Q: What does HSE give for Au(001)/InP(001) interface with O on the P site (1.43×10¹⁴ per cm²) (remark: an idealized interface; the same calculation in r2SCAN failed its lab check on Si and Ge)?
A: The energy relative to the main interface site (in place of P, in the interior of InP) is 0.69 eV, the energy relative to the main interface site (in place of P, in the fourth atomic layer of InP) is 0.47 eV and the energy relative to the main interface site (in place of P, in the second atomic layer of InP) is 0.00 eV.

Task: estimate the HSE result for C in place of Si at the interface of C54-TiSi2(111) on Si(001) (1.12×10¹⁴ per cm²) (remark: another sort of site lies lower; a lone dopant may differ; an idealized interface; the same calculation in r2SCAN failed its lab check).
Answer: energy relative to the main interface site (in place of Si, in the interior of Si) 1.32 eV, energy relative to the main interface site (in place of Si, in the third atomic layer of Si) 0.91 eV, energy relative to the main interface site (in place of Si, in the first atomic layer of Si) 0.00 eV and energy relative to the main interface site (in place of Si, in the interior of C54-TiSi2) 3.05 eV

Q: What does r²SCAN give for Mo impurity at the Co site of the CoSi₂(001)/Si₀.₅Ge₀.₅(001) heterointerface (1.62×10¹⁴ per cm²) (remark: the contact is strongly strained; a lone dopant may differ; an idealized interface; this method failed its lab check)?
A: The energy relative to the main interface site (in place of Co, in the third atomic layer of CoSi2) is 0.00 eV and the energy relative to the main interface site (in place of Co, in the interior of CoSi2) is 0.10 eV.